DFT results

[PBEsol+D3] InB3N4 (P-43m, No. 215), +1.5% biaxial strain in the (001) plane, other dimensions held: electron effective mass = 0.89 m0
[PW91] InAlSb2 (P3m1, No. 156): electron effective mass = 0.04 m0
[GLLB-SC] rock-salt SrTe (Fm-3m), +1.6% biaxial strain in the (001) plane, other dimensions held (remark: doubtful): electron effective mass = 0.37 m0
[r2SCAN meta-GGA] Mg2SnS4 (I-4, No. 82): electron effective mass = 0.37 m0